1. barium samarium iron oxide BaSmFe2O5 (P4/mmm, tetragonal): PBEsol, harmonic S_vib (298 K, PBEsol) 225.0 J/(mol K), PBEsol-calculated frequency of the lowest-lying cell-doubling phonon (negative for an unstable mode) 53 cm⁻¹, ω_max(Γ) (PBEsol, no NAC) 495 cm⁻¹, centroid of the PBEsol phonon density of states 265 cm⁻¹, phonon zero-point energy (ZPE) with the PBEsol functional 49.3 meV/atom, PBEsol first phonon gap edge ratio (upper/lower, 1 if gapless) 1